Crystal, Symmetry, Case, Method, Remark, Result, measured
non-crystalline Sn14Ge23Te32Se31 (at.%), -, -, r2SCAN+rVV10, a learned potential made the glass, dens. 5.225 g/cm3; E 20.520 GPa; mean coordination 2.757; mean bond length ⟨d⟩ 2.647 Å; energy of formation -0.126 eV/atom, -
zincblende GaN, -, uniaxial strain ∥ [110]: +1.6%, GGA-PBEsol, -, computed E_gap 1.6 eV, "unstrained GaN (cubic, F-43m): band gap = 3.3 eV"
CdCl6KNp, P-31c, -, r2SCAN+U, -, energy above the hull (EAH) 49 meV per atom; crystallographic density Dx 3.48 g/cm3, -
AlErPt(101) slab, Pnma, terminated by ErPt over Er, r²SCAN, -, surface energy per unit area 1.4 J/m2, -